First-principles data

| formula | space group | method | result |
|---|---|---|---|
| Ti2IrPdAl2 | P-6m2, hexagonal | DFT-r2SCAN | unscreened plasma energy of free electrons 3.34 eV; least unscreened plasma energy over polarisations 3.08 eV; lowest plasmon 18.47 eV; plasmonic quality −ε1/ε2 at 633 nm 0.17; sunlight absorbed by an opaque piece 40 %; daylight through a 10 nm film 23 % |
| CoNiPd2As2 | Ibam, orthorhombic | DFT-r2SCAN | unscreened plasma energy of free electrons 3.78 eV; least unscreened plasma energy over polarisations 2.40 eV; lowest plasmon 17.35 eV; sunlight absorbed by an opaque piece 46 %; daylight through a 10 nm film 29 %; width of hyperbolic range 0.00 eV |
| La3MgPt2AuIn2 | Amm2, orthorhombic | DFT-r2SCAN | unscreened plasma energy of free electrons 3.14 eV; least unscreened plasma energy over polarisations 2.41 eV; lowest plasmon 11.92 eV; plasmonic quality −ε1/ε2 at 633 nm 0.17; sunlight absorbed by an opaque piece 42 %; daylight through a 10 nm film 26 % |
| Ti10NiSb5 | I422, tetragonal | DFT-r2SCAN | unscreened plasma energy of free electrons 1.99 eV; least unscreened plasma energy over polarisations 1.36 eV; lowest plasmon 17.89 eV; sunlight absorbed by an opaque piece 46 %; daylight through a 10 nm film 32 %; width of hyperbolic range 0.00 eV |
| Rh5Al6 | Immm, orthorhombic | DFT-r2SCAN | unscreened plasma energy of free electrons 4.40 eV; least unscreened plasma energy over polarisations 3.32 eV; lowest plasmon 20.00 eV; plasmonic quality −ε1/ε2 at 633 nm 0.21; sunlight absorbed by an opaque piece 43 %; daylight through a 10 nm film 31 % |
| BaNi2Sb2 | C2/m | DFT-r2SCAN | unscreened plasma energy of free electrons 3.70 eV; least unscreened plasma energy over polarisations 3.13 eV; lowest plasmon 12.33 eV; plasmonic quality −ε1/ε2 at 633 nm 0.30; sunlight absorbed by an opaque piece 50 %; daylight through a 10 nm film 51 % |
| Sc2CuGa2 | C2/m, monoclinic | DFT-r2SCAN | unscreened plasma energy of free electrons 2.97 eV; least unscreened plasma energy over polarisations 2.37 eV; lowest plasmon 14.18 eV; plasmonic quality −ε1/ε2 at 633 nm 0.21; sunlight absorbed by an opaque piece 44 %; daylight through a 10 nm film 35 % |
| ScPd12In3 | P4/mmm, tetragonal | DFT-r2SCAN | unscreened plasma energy of free electrons 4.11 eV; least unscreened plasma energy over polarisations 3.23 eV; plasmonic quality −ε1/ε2 at 633 nm 0.03; sunlight absorbed by an opaque piece 38 %; daylight through a 10 nm film 17 %; width of hyperbolic range 0.00 eV |
| CoSn2 | Fm-3m, cubic | DFT-r2SCAN | unscreened plasma energy of free electrons 5.32 eV; lowest plasmon 15.47 eV; sunlight absorbed by an opaque piece 46 %; daylight through a 10 nm film 19 %; mean interband ε2 from 800 to 2500 nm 14 |
| LaCu4Ag | F-43m, cubic | DFT-r2SCAN | unscreened plasma energy of free electrons 3.47 eV; lowest plasmon 10.41 eV; plasmonic quality −ε1/ε2 at 633 nm 0.09; sunlight absorbed by an opaque piece 41 %; daylight through a 10 nm film 26 %; mean interband ε2 from 800 to 2500 nm 32 |
| Ca2Pt3AgSi4 | P-4m2, tetragonal | DFT-r2SCAN | unscreened plasma energy of free electrons 4.86 eV; least unscreened plasma energy over polarisations 2.88 eV; lowest plasmon 16.58 eV; plasmonic quality −ε1/ε2 at 633 nm 0.87; sunlight absorbed by an opaque piece 34 %; daylight through a 10 nm film 40 % |
| YScZnAl | F-43m | DFT-r2SCAN | unscreened plasma energy of free electrons 3.44 eV; lowest plasmon 13.54 eV; sunlight absorbed by an opaque piece 46 %; daylight through a 10 nm film 22 %; mean interband ε2 from 800 to 2500 nm 17 |
| LiHg2I | Cmcm, orthorhombic | r²SCAN+rVV10 | unscreened plasma energy of free electrons 3.34 eV; least unscreened plasma energy over polarisations 0.10 eV; lowest plasmon 4.11 eV; interband onset 0.66 eV; width of clear window above plasmon 0.00 eV; plasmonic quality −ε1/ε2 at 633 nm 0.03 |
| V2Ir2Pd | P4/mbm, tetragonal | DFT-r2SCAN | unscreened plasma energy of free electrons 3.64 eV; least unscreened plasma energy over polarisations 2.98 eV; lowest plasmon 11.77 eV; sunlight absorbed by an opaque piece 39 %; daylight through a 10 nm film 13 %; width of hyperbolic range 0.00 eV |
| Mg2NiGe | P6_3/mmc, hexagonal | DFT-r2SCAN | unscreened plasma energy of free electrons 4.68 eV; least unscreened plasma energy over polarisations 3.04 eV; lowest plasmon 15.05 eV; sunlight absorbed by an opaque piece 46 %; daylight through a 10 nm film 22 %; width of hyperbolic range 0.16 eV |
| Tm3Ni6Al2 | Im-3m, cubic | DFT-r2SCAN | unscreened plasma energy of free electrons 2.41 eV; lowest plasmon 14.67 eV; plasmonic quality −ε1/ε2 at 633 nm 0.26; sunlight absorbed by an opaque piece 39 %; daylight through a 10 nm film 21 %; mean interband ε2 from 800 to 2500 nm 45 |
| Ti6IrZn5 | Cmmm, orthorhombic | DFT-r2SCAN | unscreened plasma energy of free electrons 2.12 eV; least unscreened plasma energy over polarisations 1.90 eV; lowest plasmon 15.50 eV; plasmonic quality −ε1/ε2 at 633 nm 0.09; sunlight absorbed by an opaque piece 43 %; daylight through a 10 nm film 22 % |
| Ca3Ag6In5 | Immm, orthorhombic | DFT-r2SCAN | unscreened plasma energy of free electrons 4.38 eV; least unscreened plasma energy over polarisations 4.01 eV; lowest plasmon 9.79 eV; plasmonic quality −ε1/ε2 at 633 nm 0.62; sunlight absorbed by an opaque piece 30 %; daylight through a 10 nm film 30 % |
| Sc3NbRh4 | P4/mmm, tetragonal | DFT-r2SCAN | unscreened plasma energy of free electrons 4.58 eV; least unscreened plasma energy over polarisations 4.06 eV; lowest plasmon 11.01 eV; plasmonic quality −ε1/ε2 at 633 nm 0.34; sunlight absorbed by an opaque piece 40 %; daylight through a 10 nm film 35 % |
| La3Sc2Ga4 | C2/m | DFT-r2SCAN | unscreened plasma energy of free electrons 2.06 eV; least unscreened plasma energy over polarisations 1.70 eV; lowest plasmon 12.67 eV; plasmonic quality −ε1/ε2 at 633 nm 0.00; sunlight absorbed by an opaque piece 45 %; daylight through a 10 nm film 26 % |
| Mg5IrAu | P4/mmm, tetragonal | DFT-r2SCAN | unscreened plasma energy of free electrons 5.77 eV; least unscreened plasma energy over polarisations 5.31 eV; lowest plasmon 12.56 eV; plasmonic quality −ε1/ε2 at 633 nm 0.83; sunlight absorbed by an opaque piece 31 %; daylight through a 10 nm film 31 % |
| La2PtZn3Ga4 | P-4m2, tetragonal | DFT-r2SCAN | unscreened plasma energy of free electrons 4.70 eV; least unscreened plasma energy over polarisations 4.24 eV; lowest plasmon 13.31 eV; plasmonic quality −ε1/ε2 at 633 nm 0.26; sunlight absorbed by an opaque piece 38 %; daylight through a 10 nm film 23 % |
| Sc4O3N | Pm-3m, cubic | DFT-r2SCAN | unscreened plasma energy of free electrons 6.42 eV; lowest plasmon 3.23 eV; width of clear window above plasmon 0.58 eV; plasmonic quality −ε1/ε2 at 633 nm 6.3; sunlight absorbed by an opaque piece 14 %; daylight through a 10 nm film 78 % |
| YZrRh2 | P4/mmm, tetragonal | DFT-r2SCAN | unscreened plasma energy of free electrons 5.10 eV; least unscreened plasma energy over polarisations 4.88 eV; lowest plasmon 11.29 eV; plasmonic quality −ε1/ε2 at 633 nm 0.12; sunlight absorbed by an opaque piece 44 %; daylight through a 10 nm film 38 % |